Calculated properties

Formula; Space group; Functional; Bulk modulus K [GPa]
Pt5CdP; P4/mmm; r2SCAN; 219